TaNb in Pm-3m, cubic by PET-OMAD-S (machine-learned potential) → average linear thermal expansion coefficient at 300 K 8.471 ppm/°C, average Grüneisen parameter at 300 K 1.781, heat capacity at constant pressure (300 K) 48.96 J/(mol K), absolute entropy at 298.15 K 81.46 J/(mol K)
In3P2As in P3m1 by PET-OMAD-S (machine-learned potential) → absolute entropy at 298.15 K 207.48 J/(mol K)
RbCuSe in Cmcm, orthorhombic, element: Cu by PET-OMAD, harmonic (on a structure that the potential relaxed and DFT didn't) → upper-to-lower edge frequency ratio of the lowest phonon band gap (machine-learning potential, 1 if no gap) 1.08, zero-point energy from a machine-learned potential 20.3 meV per atom, harmonic lattice entropy at 298 K from ML force field phonons 142.5 J/(mol K), MLIP harmonic C<sub>V</sub>(298 K) 72.3 J/(mol K), Cu phonon band center (MLIP) 144 cm⁻¹, 1D u<sub>rms</sub> (Cu, 298 K, ML potential) 0.160 Å
zirconium monochloride (ZrCl) in P-3m1, trigonal by PET-MAD, harmonic (on a structure that the potential relaxed and DFT didn't) → upper-to-lower edge frequency ratio of the lowest phonon band gap (machine-learning potential, 1 if no gap) 1.08, zero-point energy from a machine-learned potential 32.9 meV per atom, harmonic lattice entropy at 298 K from ML force field phonons 64.0 J/(mol K), MLIP harmonic C<sub>V</sub>(298 K) 46.6 J/(mol K)
Sr2Cu2Br in P-6m2 by PET-MAD, harmonic, on a structure that the potential relaxed and DFT didn't → upper-to-lower edge frequency ratio of the lowest phonon band gap (machine-learning potential, 1 if no gap) 1, zero-point energy from a machine-learned potential 19.6 meV per atom, harmonic lattice entropy at 298 K from ML force field phonons 219.5 J/(mol K)
Ti<sub>5</sub>As<sub>6</sub> in P-31m, trigonal by a learned potential, harmonic, on a structure that the potential relaxed and DFT didn't → upper-to-lower edge frequency ratio of the lowest phonon band gap (machine-learning potential, 1 if no gap) 1, zero-point energy from a machine-learned potential 35.7 meV per atom, harmonic lattice entropy at 298 K from ML force field phonons 328 J/(mol K)
RbBeP in C2/m by PBEsol, harmonic, at constant volume → PBEsol harmonic phonon heat capacity C<sub>V</sub> at 298 K 62.7 J/(mol K)
AgAl<sub>3</sub> in I4/mmm, tetragonal by PBEsol → absolute entropy at 298.15 K 138.16 J/(mol K)
AlGeSbO6 in P312 by r2SCAN, harmonic, at constant volume → harmonic heat capacity C<sub>V</sub> at 298 K (r2SCAN) 150.3 J/(mol K)
TaW<sub>2</sub> in I4/mmm, tetragonal by PBEsol → softest optical mode frequency at q = 0 (negative if unstable) 162.6 cm⁻¹, average linear thermal expansion coefficient at 300 K 4.708 ppm/°C, average Grüneisen parameter at 300 K 1.645, heat capacity at constant pressure (300 K) 72.39 J/(mol K), absolute entropy at 298.15 K 99.00 J/(mol K)
B1 silver chloride (AgCl), pressure: 4 GPa by PET-OMAD-S (machine-learned potential) → average linear thermal expansion coefficient at 300 K 13.57 ppm/°C, average Grüneisen parameter at 300 K 1.430, heat capacity at constant pressure (300 K) 49.16 J/(mol K), absolute entropy at 298.15 K 90.84 J/(mol K) [experiment: AgCl (Fm-3m) at ambient pressure: heat capacity = 50.79 J/(mol K) (298 K); AgCl (chlorargyrite, Fm-3m) at ambient pressure: standard entropy = 96.2 J/(mol K) (298.15 K); AgCl (cubic, Fm-3m) at ambient pressure: linear thermal expansion coefficient = 30 10⁻⁶/K; AgCl (rock salt, Fm-3m) at ambient pressure: Grüneisen parameter = 2.081 (293 K)]
cubic antiperovskite La<sub>3</sub>AlN by PBEsol → average linear thermal expansion coefficient at 300 K 7.187 ppm/°C, average Grüneisen parameter at 300 K 0.987, heat capacity at constant pressure (300 K) 120.30 J/(mol K), absolute entropy at 298.15 K 193.20 J/(mol K)